r2SCAN gives Ag2F3 (space group P4mm) an energy above hull (E_hull) of 107 meV atom⁻¹, a cohesive energy E_c of 2.83 eV per atom, a DOS at E_F of 0.24 per eV per atom, a bare Sommerfeld coefficient of 2.85 mJ/(mol K²) and a density of 5.58 g cm⁻³. r2SCAN gives Y3Au (space group Pnma) an energy above hull (E_hull) of 23 meV atom⁻¹, a cohesive energy E_c of 4.45 eV per atom, a DOS at E_F of 0.95 per eV per atom, a bare Sommerfeld coefficient of 8.96 mJ/(mol K²), a density of 6.62 g cm⁻³ and a formation energy per atom including spin-orbit coupling of -0.536 eV per atom. r2SCAN gives MoPt6Au (space group P4/mmm) an energy above hull (E_hull) of 27 meV atom⁻¹, a cohesive energy E_c of 5.56 eV per atom, a DOS at E_F of 0.85 per eV per atom, a bare Sommerfeld coefficient of 16.00 mJ/(mol K²), a density of 19.59 g cm⁻³ and a formation energy per atom including spin-orbit coupling of -0.157 eV per atom. r2SCAN predicts that SrPt2B2C (space group I4/mmm) has an energy above hull (E_hull) of 39 meV atom⁻¹, a cohesive energy E_c of 6.09 eV per atom, a DOS at E_F of 0.13 per eV per atom, a bare Sommerfeld coefficient of 1.86 mJ/(mol K²), a density of 10.52 g cm⁻³ and a formation energy per atom including spin-orbit coupling of -0.546 eV per atom.